Simulation summary

Crystal	Symmetry	System	Method	Remark	Result
MgB7	Imma	B vacancy, site 8h at 0 0.08 0.18, in the growth that favours it most	r²SCAN with HSE06 band edges	-	formation energy with the Fermi level at midgap 3.40 eV
hexagonal ordered LaPdSb$_{0.5}$P$_{0.5}$	P-6m2, hexagonal	-	DFT-r2SCAN	-	electronic density of states at the Fermi level N(E$_{F}$) 0.28 per eV per atom
BaS2	C2/c	P on S's site, in the growth that favours it most	r²SCAN+rVV10 with HSE06 band edges	-	defect formation energy ΔH$_{D}$,q (q = +1, E$_{F}$ = E$_{V}$) 2.79 eV; defect formation energy ΔH$_{D}$,q (q = 0, E$_{F}$ = E$_{V}$) 3.25 eV; defect formation energy ΔH$_{D}$,q (q = -1, E$_{F}$ = E$_{V}$) 4.79 eV
C9H15NO7	Cc	-	r²SCAN+rVV10	-	average QTAIM atomic volume of C 6.6 Å³; average QTAIM atomic volume of H 4.5 Å³; average QTAIM atomic volume of O 16.9 Å³; average QTAIM atomic volume of N 11.9 Å³
orthorhombic MgZrRh	Pnma, orthorhombic	-	DFT-r2SCAN	-	imaginary part of the interband dielectric function at 0.5 eV 61; imaginary part of the interband dielectric function at 0.75 eV 36; imaginary part of the interband dielectric function at 1 eV 28; imaginary part of the interband dielectric function at 1.25 eV 25; imaginary part of the interband dielectric function at 1.5 eV 25; imaginary part of the interband dielectric function at 2 eV 17
monoclinic RbCdPuS$_{3}$	P2$_{1}$/m, monoclinic	-	r²SCAN+rVV10	-	conduction-band effective mass 10.00 m0
Y2OS2	P21/c	interstitial O, in the growth that favours it most	r²SCAN with HSE06 band edges	-	formation energy with the Fermi level at midgap 1.81 eV
orthorhombic ordered In$_{1.5}$Al$_{0.5}$F$_{3}$	Fmmm, orthorhombic	-	r²SCAN + SOC	The undoped crystal's own electrons and holes change the coefficient by 10 μV/K or more up to 10¹⁸ per cm³ at 900 K, and the second set's often at heavier doping and lower temperature too. Those values hang on the gap, and on giving electrons and holes the same relaxation time. r2SCAN usually makes a gap too narrow. HSE06 gives these bands a gap of 1.75 eV	ratio of electrical conductivity to relaxation time at 600 K without doping 6.2e-05 ×10¹⁸ per Ω m s; ratio of electrical conductivity to relaxation time at 900 K without doping 0.0069 ×10¹⁸ per Ω m s
V2O3(OH)2	C2/m	-	r²SCAN+U+rVV10	-	conduction-band effective mass 4.00 m0
L12 NbRh$_{3}$ (110)/rhombohedral Bi$_{2}$Te$_{2}$S (0001) stack	-	-	r²SCAN+rVV10	-	minimum atom–atom distance between film and substrate 2.62 Å
tetragonal SrZnBiF	P4/nmm, tetragonal	-	DFT-r2SCAN	elastically unstable	second-order elastic constant C$_{11}$ 104 GPa; second-order elastic constant C$_{12}$ 17.2 GPa; second-order elastic constant C$_{13}$ 31.9 GPa; second-order elastic constant C$_{33}$ 57.7 GPa; second-order elastic constant C$_{44}$ -2.9 GPa; second-order elastic constant C$_{66}$ 14.3 GPa
rhombohedral KRuO$_{3}$	R-3m, rhombohedral	-	DFT-r2SCAN	-	atomic volume 14 Å^3/atom
tetragonal Ba$_{2}$AsH	P4/nmm, tetragonal	-	DFT-HSE06	-	computed E$_{g}$^dir 1.308 eV; Hill shear modulus 19.19 GPa; VRH Young's modulus 48.76 GPa; C11 56.82 GPa; C12 28.56 GPa; C13 14.67 GPa
orthorhombic ordered Mg$_{0.5}$Zn$_{0.5}$Te	Pmc2$_{1}$, orthorhombic	-	DFT (LDA)	-	atomic volume 30 Å^3/atom
Hg3HfS2Cl6	P21/c	-	DFT-HSE06	-	computed band gap 4.0 eV
monoclinic Ce$_{2}$NiF$_{10}$·8H$_{2}$O	P2$_{1}$/c, monoclinic	-	r²SCAN+U+rVV10	-	O 2p orbital occupancy per atom 5.0; occupied O 2p band centre relative to the VBM -3.74 eV; H 1s orbital occupancy per atom 0.3; occupied H 1s band centre relative to the VBM -6.72 eV; F 2p orbital occupancy per atom 5.5; occupied F 2p band centre relative to the VBM -3.08 eV
tetragonal Cs$_{3}$Cd$_{2}$F$_{7}$	I4/mmm, tetragonal	-	DFT-r2SCAN	-	⟨q$_{Bader}$⟩(Cs) 0.91 e; ⟨q$_{Bader}$⟩(Cd) 1.48 e; ⟨q$_{Bader}$⟩(F) -0.81 e
rhombohedral MgSi$_{4}$C$_{4}$	R-3m, rhombohedral	-	DFT-r2SCAN	-	atomic volume 11 Å^3/atom
BaTa2O6	P-31m	-	DFT-r2SCAN	-	lowest zone-center optical phonon frequency (negative if imaginary) 19.27 cm⁻¹
tetragonal SrPd$_{2}$InGe	P4/nmm, tetragonal	-	DFT-r2SCAN	-	resistivity–mean free path product along the worst axis 21.7 ×10⁻¹⁶ Ω m²
orthorhombic Ca$_{2}$Au$_{6}$In$_{3}$	Cmmm, orthorhombic	-	DFT-r2SCAN	-	Au 5d orbital occupancy per atom 9.7; centre of gravity of the occupied Au 5d states with respect to the Fermi energy -4.62 eV; In 5s orbital occupancy per atom 1.5; centre of gravity of the occupied In 5s states with respect to the Fermi energy -5.12 eV; In 5p orbital occupancy per atom 2.1; centre of gravity of the occupied In 5p states with respect to the Fermi energy -3.28 eV
monoclinic Ca$_{2}$RhZrO$_{6}$	P2$_{1}$/c, monoclinic	-	DFT-r2SCAN	-	nearest-neighbour Rh–O distance 1.97 Å; nearest-neighbour Zr–O distance 2.06 Å; nearest-neighbour Ca–O distance 2.35 Å
trigonal SiBCP	P3m1, trigonal	(10-12) facet	DFT-r2SCAN	may be polar	γ$_{surf}$ 2.7 J/m2
monoclinic Na$_{5}$SiP$_{3}$	P2$_{1}$/c, monoclinic	-	r²SCAN shifted to the HSE06 gap	-	refractive index along the b axis at 589 nm 2.83; refractive index (589 nm, 5° from c) 2.86; n (λ = 589 nm, E nearly ⊥ bc) 3.02